Calculated properties

Crystal	Space group	Theory	Remark	Result
WVSe₄	Cmmm	MACE-MPA-0 (machine-learned potential)	-	cell volume V (12 atoms) 260.4 Å³; volume per atom 21.70 Å³
wurtzite ZnS	P6₃mc	SevenNet-0 (machine-learned potential)	-	unit cell volume (4 atoms) 81.06 Å³
Ge₃TiO₈	Cmmm	SevenNet-0 (machine-learned potential)	doubtful: it relaxed to a cell whose proportions differ from the given one's by over 8%	conventional cell volume (Z = 2) 269.5 Å³; volume per atom 11.23 Å³
Zn5HgS6	Pm	MS2	-	volume of the conventional unit cell (12 atoms) 247.2 Å³
WV₂ReS₈	P-6m2	PBE+D3(BJ)	-	unit cell volume 199.9 Å³; number of atoms in the cell 12
CaAl2Si2-type BaMg₂As₂	-	r²SCAN	-	cell volume (Z = 1) 135.2 Å³
Sc₅In	Amm2	r²SCAN	-	unit cell volume (Z = 2) 289.0 Å³
Nb₆Ga₃N₂	P-31m	r²SCAN	-	volume of the conventional unit cell 165.8 Å³; number of atoms in the cell 11; volume per atom 15.07 Å³
Al₄CON₂	I-42m	r2SCAN+rVV10	-	conventional cell volume (Z = 2) 171.7 Å³
RbAuCl₄	C2/c	PBE+D3	-	volume of the conventional unit cell 699.6 Å³; number of formula units Z 4
LaCO3F	P-62m	PBEsol	-	volume of the conventional unit cell 219.9 Å³; number of atoms in the cell 18
Mg₁₅BeSn₁₆O₄₈	R3	r2SCANh	-	volume of the conventional unit cell (hexagonal axes, 240 atoms) 2676 Å³